Within r2SCAN, Zr₆ZnSn [No. 200] (remark: metallic, and in good metals electrons carry most of the heat) is found to have an electronic thermal conductivity by Wiedemann Franz at 300 K of 10 W/(m K), a bulk over shear modulus of 1.86, a longitudinal sound speed of 4.99 km/s, a transverse sound speed of 2.79 km/s, a mean sound speed of 3.11 km/s, a Debye temperature of 333 K and a minimum lattice thermal conductivity of 0.76 W/(m K).

Within HSE06, Hf₂MnCo₃ [No. 166] (-0.5% biaxial strain parallel to (0001)) is found to have a density of states within about 0.2 eV of the Fermi level of 0.421 states/eV per atom, a spin polarisation near the Fermi level of -11.17 % and a largest spin moment on one atom of 3.219 μB.

Within PBEsol, Cs2TlCl5 [I4mm] is found to have a mean electron mass of 0.61 m_e.

A random alloy of SrW0.5Mo0.5O4 [I41/a] was studied in r2SCAN, where its mixing energy equals 0.1 meV/atom, its interaction parameter equals 0.002 eV per shared site, its density equals 5.51 g/cm³ and its volume above Vegard's law equals 0.0 %.